DFT results

We ran MACE-MPA-0 (machine-learned potential) on GaY₂N₃ in P3m1, #156 and found that its conventional cell volume (12 atoms) is 196.0 Å³ and its volume per atom is 16.33 Å³. We ran PET-MAD-S 1.6 (machine-learned potential) on AlB2-type molybdenum diboride and found that its cell volume is 26.28 Å³, its number of atoms in the cell is 3 and its volume per atom is 8.759 Å³.